{"compound": "Mg2TiSiO6", "space_group": "R3", "method": "SevenNet-0 (machine-learned potential)", "unit cell volume (hexagonal axes, Z = 3) [Å³]": 293.5, "volume per atom [Å³]": 9.782}
{"compound": "hexagonal La₂CuFeO₅", "space_group": "#187", "method": "r2SCAN+U", "unit cell volume [Å³]": 144.2, "number of atoms in the cell": 9}
{"compound": "BaCaHf2O6", "space_group": "P4/mmm", "method": "GGA-PBE", "unit cell volume [Å³]": 142.6, "number of formula units Z": 1}
{"compound": "trigonal Co₂Zn₂Ge", "space_group": "#164", "method": "rMS-RPBEl", "unit cell volume [Å³]": 66.76, "number of formula units Z": 1}